Computed values

With r2SCAN+U+rVV10, we obtain for monoclinic NiMn₅O₁₂ [C2/m] a theoretical bandgap of 1.64 eV. Calculations on rhombohedral Sr₂Au₃Ge [R3̄m] (+1.5% biaxial (0001) strain at constant perpendicular cell length) with DFT (PBEsol) yield a lowest q = 0 optical phonon frequency ν_opt (minus sign if imaginary) of 38.02 cm-1.